{"compound": "Ti4Mo5", "space_group": "C2/m", "method": "DFT-r2SCAN", "bulk resistivity times mean free path along the axis where the product is largest [×10⁻¹⁶ Ω m²]": 12.9}
{"compound": "hcp elemental magnesium", "method": "DFT-r2SCAN", "bulk resistivity times mean free path along the axis where the product is largest [×10⁻¹⁶ Ω m²]": 11.5}